First-principles data

Crystal; Space group; System; Theory; Remark; Result
WSi2N4/MoTeSe van der Waals heterostructure; -; -; r2SCAN+rVV10; -; "areal binding energy 19.27 meV/Å²; interlayer separation 3.413 Å; potential step due to the interface dipole -0.156 eV"
V3B4; Immm, orthorhombic; -; DFT-r2SCAN; -; "frequency of the highest phonon mode 926 1/cm; first moment of the normalized phonon density of states 507 1/cm; TD derived from the average phonon frequency 973 K; widest gap in the phonon density of states 116 1/cm; zero-point vibrational energy (ZPVE) 94.3 meV/atom; constant-volume specific heat capacity at 298 K 0.557 J/g·K"
Na5Ca2Al(PO4)4; Cc, monoclinic; -; DFT-r2SCAN; -; "rate of change of the band gap with pressure 75.0 meV/GPa; calculated band gap volume deformation potential -4.34 eV; bulk modulus 57.9 GPa"
Sc2HfN3; P-3m1, trigonal; -; DFT-r2SCAN; -; D(EF) 0.17 per eV per atom
RhIr; R-3m, rhombohedral; -; DFT-r2SCAN; -; "CIELAB lightness L* 91; CIE 1976 a* coordinate -2; CIELAB b* 2; chroma (C*ab) 2"
Y2SiMoO8; I-4, tetragonal; -; DFT-HSE06; -; "density ρ 5.147 g cm⁻³; average distance from each atom to its closest neighbor 1.812 Å; a-axis lattice constant 5.022 Å; unit-cell parameter c 11.00 Å; mean bond length between the Si site and its 4 nearest neighbours 1.660 Å"
Rb3U2TiSe6; C2/m, monoclinic; -; DFT-HSE06; -; calculated band gap Eg 0.1 eV
Ba2CaPd3O6; Fmmm, orthorhombic; Pd_Ca; r2SCAN with HSE06 band edges; -; 0–0 transition energy for hole capture starting from charge state -1 1.57 eV
Pm-3m FeNi3 (111)/R-3m SnSb2Te4 (0001) interface; -; -; r2SCAN+rVV10 with HSE06 band edges; this method failed a lab check: a barrier's change between two metals on one substrate; "φBn -0.24 eV; φBp 0.46 eV"
P63mc AlN (10-10)/C2/m As2Te3 (100) heterostructure; -; -; r2SCAN+rVV10 with HSE06 band edges; -; "valence band offset of AlN with respect to As2Te3 -1.67 eV; conduction band offset of AlN with respect to As2Te3 3.31 eV"
La4Ir; I41/amd; -; DFT-r2SCAN; -; net magnetization 0.2 μB/atom
dicesium trisulfide (Cs2S3); Cmc21, orthorhombic; p-type carriers; HSE06 + SOC; The holes are so heavy that they may hop rather than move in bands, which the calculation assumes; "highest power factor normalised by the relaxation time at 300 K 5.8 ×10¹⁰ W/(m K² s); highest power factor normalised by the relaxation time at 600 K 5.6 ×10¹⁰ W/(m K² s); highest power factor normalised by the relaxation time at 900 K 4.5 ×10¹⁰ W/(m K² s)"
GeSb2Se2Te2; R-3m, rhombohedral; -; SevenNet-l3i5 (machine-learned potential); -; mean atomic volume 28 Å3/atom
Mg6RhPt5; Cmmm, orthorhombic; -; DFT-r2SCAN; -; mean atomic volume 15 Å3/atom
RbNCO; R3m, rhombohedral; -; DFT-PBEsol; without LO-TO splitting; ω_max(Γ) 2220 1/cm
(31-1)-oriented Ho2Ta2C3 surface; C2/m, monoclinic; -; DFT-r2SCAN; -; surface formation energy 1.6 J/m²